Computed values

r2SCAN+rVV10 and r2SCAN gives smirnite (Bi2O2(TeO3)) a strongest Raman line of 766 cm-1, a strongest Raman line percent of area of 25, a strongest Raman line efficiency of 850 ×10⁻⁹ per cm per sr, a total Raman efficiency of 3400 ×10⁻⁹ per cm per sr and a mean electronic permittivity of 5.15. DFT-r2SCAN predicts that SrLaAl3O7 (space group #35) has a strongest Raman line of 593 cm-1, a strongest Raman line percent of area of 13, a strongest Raman line efficiency of 14 ×10⁻⁹ per cm per sr, a total Raman efficiency of 110 ×10⁻⁹ per cm per sr and a mean electronic permittivity of 3.10. r2SCAN+rVV10 and r2SCAN predicts that ordered Sr0.5Ca0.5As (space group #189) has a strongest Raman line of 239 cm-1, a strongest Raman line percent of area of 33, a strongest Raman line efficiency of 14000 ×10⁻⁹ per cm per sr, a total Raman efficiency of 41000 ×10⁻⁹ per cm per sr and a mean electronic permittivity of 7.72. DFT-r2SCAN gives La2AgInS5 (space group Cmc21) a strongest Raman line of 310 cm-1, a strongest Raman line percent of area of 22, a strongest Raman line efficiency of 1000 ×10⁻⁹ per cm per sr, a total Raman efficiency of 4700 ×10⁻⁹ per cm per sr and a mean electronic permittivity of 7.53. DFT-r2SCAN predicts that MgS (space group R3m) has a strongest Raman line of 329 cm-1, a strongest Raman line percent of area of 34, a strongest Raman line efficiency of 9.9 ×10⁻⁹ per cm per sr, a total Raman efficiency of 29 ×10⁻⁹ per cm per sr and a mean electronic permittivity of 3.76. Measurements on MgS (rock salt, Fm-3m) find an electronic permittivity of 5.1. r2SCAN+rVV10 and r2SCAN predicts that In2AlAs3 (space group #119) has a strongest Raman line of 78 cm-1, a strongest Raman line percent of area of 22, a strongest Raman line efficiency of 1500 ×10⁻⁹ per cm per sr, a total Raman efficiency of 6700 ×10⁻⁹ per cm per sr and a mean electronic permittivity of 10.56. r2SCAN+rVV10 and r2SCAN predicts that C5H6BiCl4N (space group #9) has a strongest Raman line of 283 cm-1, a strongest Raman line percent of area of 16, a strongest Raman line efficiency of 290 ×10⁻⁹ per cm per sr, a total Raman efficiency of 1900 ×10⁻⁹ per cm per sr and a mean electronic permittivity of 3.22. DFT-r2SCAN gives Ba3Pt2ZrO9 (space group #194) a strongest Raman line of 675 cm-1, a strongest Raman line percent of area of 32, a strongest Raman line efficiency of 560 ×10⁻⁹ per cm per sr, a total Raman efficiency of 1800 ×10⁻⁹ per cm per sr and a mean electronic permittivity of 5.16. DFT-r2SCAN gives ordered GeTe0.5S0.5 (space group #11) a strongest Raman line of 70 cm-1, a strongest Raman line percent of area of 55, a strongest Raman line efficiency of 930000 ×10⁻⁹ per cm per sr, a total Raman efficiency of 1.7e+06 ×10⁻⁹ per cm per sr and a mean electronic permittivity of 23.54. DFT-r2SCAN predicts that LaHfF7 (space group #4) has a strongest Raman line of 632 cm-1, a strongest Raman line percent of area of 21, a strongest Raman line efficiency of 11 ×10⁻⁹ per cm per sr, a total Raman efficiency of 52 ×10⁻⁹ per cm per sr and a mean electronic permittivity of 2.19. DFT-r2SCAN predicts that BaGeOF4 (space group #57) has a strongest Raman line of 591 cm-1, a strongest Raman line percent of area of 27, a strongest Raman line efficiency of 31 ×10⁻⁹ per cm per sr, a total Raman efficiency of 120 ×10⁻⁹ per cm per sr and a mean electronic permittivity of 2.55. DFT-r2SCAN predicts that BiGeF5 (space group #1) has a strongest Raman line of 57 cm-1, a strongest Raman line percent of area of 8, a strongest Raman line efficiency of 30 ×10⁻⁹ per cm per sr, a total Raman efficiency of 380 ×10⁻⁹ per cm per sr and a mean electronic permittivity of 2.93.